Compound	Space group	System	Method	Result
MgB2GeN4	I-42m	at 16 GPa	PBEsol+D3(BJ)-ATM	lowest optical-branch frequency at the BZ center (negative for an imaginary mode) 327.9 cm^-1; one-third of the trace of the high-frequency dielectric tensor 5.285; n∞ (orientational average) 2.299; birefringence (ne − no) 0.104
Pd2AuZn6	P-62m	-	MACE-MPA-0 (machine-learned potential)	lowest optical-branch frequency at the BZ center (negative for an imaginary mode) 30.64 cm^-1
CaSiP2O8	C2/m	-	MACE-MPA-0 (machine-learned potential)	lowest optical-branch frequency at the BZ center (negative for an imaginary mode) -46.53 cm^-1
VCoSi	F-43m	+0.8% biaxial strain in the (001) plane	PET-OMat-S (machine-learned potential)	lowest optical-branch frequency at the BZ center (negative for an imaginary mode) 287.3 cm^-1; κl,avg (300 K) 42.95 W/mK; κL (⊥ c, 300 K) 42.56 W/mK; lattice contribution to the c-axis thermal conductivity at 300 K 43.73 W/mK; direction-averaged lattice contribution to the thermal conductivity at 300 K with every element isotopically pure 43.43 W/mK
Cu2GaBS4	I-4	ε_[100] = +1.5%, uniaxial	r²SCAN	lowest optical-branch frequency at the BZ center (negative for an imaginary mode) 86.29 cm^-1
ordered Rb2NaAs0.5P0.5	P-6m2	in the K4Na2AsP lattice	GGA-PBEsol	lowest optical-branch frequency at the BZ center (negative for an imaginary mode) 52.77 cm^-1
TaVIr6Al4	I4/mmm	ε_[001] = -1.2%, uniaxial	GGA-PBEsol	lowest optical-branch frequency at the BZ center (negative for an imaginary mode) 89.70 cm^-1
TaVN2	Pmm2	-	HSE	lowest optical-branch frequency at the BZ center (negative for an imaginary mode) 247.1 cm^-1
KAuO2	Cmcm	-1.5% biaxial strain in the (001) plane	r²SCAN	lowest optical-branch frequency at the BZ center (negative for an imaginary mode) 76.58 cm^-1; one-third of the trace of the high-frequency dielectric tensor 3.559; n∞ (orientational average) 1.886
Ta4W	R-3m	-4.5% [11-20] uniaxial strain, lateral dimensions fixed	EAM (force field)	lowest optical-branch frequency at the BZ center (negative for an imaginary mode) 114.1 cm^-1
HfSe	I41md	-	PET-OMat-S (machine-learned potential)	lowest optical-branch frequency at the BZ center (negative for an imaginary mode) 105.0 cm^-1
Ta4Pd4AgAu3	C2	-	PET-OMat-S (machine-learned potential)	lowest optical-branch frequency at the BZ center (negative for an imaginary mode) 82.28 cm^-1
MgAu2ZnAl	P3m1	-	HSE	lowest optical-branch frequency at the BZ center (negative for an imaginary mode) 74.89 cm^-1
NaO2F2	C2/m	-	GGA-PBEsol	lowest optical-branch frequency at the BZ center (negative for an imaginary mode) 24.79 cm^-1
Li2ZrP2	P-3m1	-	HSE12s+SOC	lowest optical-branch frequency at the BZ center (negative for an imaginary mode) 166.2 cm^-1
ZrNiSi2	Pmn21	-	GGA-PBEsol	lowest optical-branch frequency at the BZ center (negative for an imaginary mode) 104.9 cm^-1
NbRh3In2	P4/mmm	-	GGA-PBEsol	lowest optical-branch frequency at the BZ center (negative for an imaginary mode) 83.54 cm^-1
AgScSe2	I-42d	-	GGA-PBEsol	lowest optical-branch frequency at the BZ center (negative for an imaginary mode) 14.67 cm^-1; one-third of the trace of the high-frequency dielectric tensor 7.536; n∞ (orientational average) 2.745
GaAs	P42/mnm	under biaxial strain of +2.4% in the (001) plane	r²SCAN	lowest optical-branch frequency at the BZ center (negative for an imaginary mode) 34.30 cm^-1
H3SBr	R3m	-	HSE06+D3	lowest optical-branch frequency at the BZ center (negative for an imaginary mode) 111.2 cm^-1
Ti6Ga2C	Fm-3m	-	GGA-PBEsol	lowest optical-branch frequency at the BZ center (negative for an imaginary mode) 110.8 cm^-1
Ca3AlN3	P4/mmm	ε_[001] = +2%, uniaxial	r²SCAN	lowest optical-branch frequency at the BZ center (negative for an imaginary mode) 118.8 cm^-1
antiperovskite Lu3AlC	Pm-3m	-	SevenNet-l3i5 (machine-learned potential)	lowest optical-branch frequency at the BZ center (negative for an imaginary mode) 76.04 cm^-1
MoHf2S6	R-3	-	r²SCAN+rVV10	lowest optical-branch frequency at the BZ center (negative for an imaginary mode) 65.23 cm^-1
Sn2CGe	P63mc	-	DFT-LDA	lowest optical-branch frequency at the BZ center (negative for an imaginary mode) 40.28 cm^-1
Al3B3As4Sb2	P3m1	under biaxial strain of +0.75% in the (0001) plane	SG4	lowest optical-branch frequency at the BZ center (negative for an imaginary mode) 35.72 cm^-1
Ca2YS3	P-3m1	+3% uniaxial strain along [0001], other dimensions held	GGA-PBEsol	lowest optical-branch frequency at the BZ center (negative for an imaginary mode) 112.2 cm^-1
LuNbO4	Cmc21	-	MACE-MPA-0 (machine-learned potential)	lowest optical-branch frequency at the BZ center (negative for an imaginary mode) 66.84 cm^-1
WSSe	R3m	+1.5% biaxial strain in the (0001) plane	rev-vdW-DF2	lowest optical-branch frequency at the BZ center (negative for an imaginary mode) 197.4 cm^-1
CaNaAuGeS4	C2	-	PET-OMAD-S+D3(BJ) (machine-learned potential)	lowest optical-branch frequency at the BZ center (negative for an imaginary mode) 30.99 cm^-1
GaAl4N2As3	R3m	under biaxial strain of -0.75% in the (0001) plane	PET-MAD-S 1.6 (machine-learned potential)	lowest optical-branch frequency at the BZ center (negative for an imaginary mode) 54.59 cm^-1
ScIr2Ga	Fm-3m	-	HSE	lowest optical-branch frequency at the BZ center (negative for an imaginary mode) 163.1 cm^-1